First-principles data

[PET-OMAD-S (machine-learned potential)] CaIn2Te4 [I4/m, #87]: cell volume V = 485.9 Å³, number of formula units Z = 2, volume per atom = 34.71 Å³